Computed values

According to r2SCAN, V2Pd9Pt in P4/mmm has a DOS at E_F with SOC of 0.91 per eV per atom.
At the r2SCAN level, TaNb6Pt in Pm-3 shows a DOS at E_F with SOC of 1.22 per eV per atom and a SOC-corrected cohesive energy of 6.59 eV atom⁻¹.
At the r2SCAN+rVV10 level, YHfSb in P4/nmm shows a DOS at E_F with SOC of 0.78 per eV per atom.
At the r2SCAN level, La3Pt13B2 in P6/mmm shows a DOS at E_F with SOC of 0.67 per eV per atom and a SOC-corrected cohesive energy of 5.87 eV atom⁻¹.
According to r2SCAN, LaPd2Sn2 in P21/m has a DOS at E_F with SOC of 0.53 per eV per atom.
At the r2SCAN level, Ca2Ir7Al12 in P-6 shows a DOS at E_F with SOC of 0.34 per eV per atom and a SOC-corrected cohesive energy of 5.21 eV atom⁻¹.
According to r2SCAN, HfPdGa in P63/mmc has a DOS at E_F with SOC of 0.42 per eV per atom.
According to r2SCAN, Ba2Au2Zn15 in R-3m has a DOS at E_F with SOC of 0.40 per eV per atom.
At the r2SCAN level, Zr3RhPt2ZnAl2 in Amm2 shows a DOS at E_F with SOC of 0.57 per eV per atom and a SOC-corrected cohesive energy of 5.54 eV atom⁻¹.
According to r2SCAN, Sc3Rh2Pt in P4/mmm has a DOS at E_F with SOC of 0.49 per eV per atom and a SOC-corrected cohesive energy of 5.75 eV atom⁻¹.
At the r2SCAN level, MgHfZr2C in P4/mmm shows a DOS at E_F with SOC of 0.45 per eV per atom and a SOC-corrected cohesive energy of 5.70 eV atom⁻¹.
According to r2SCAN, ordered SrCu2Sb1.5As0.5 in P-4m2 has a DOS at E_F with SOC of 0.31 per eV per atom.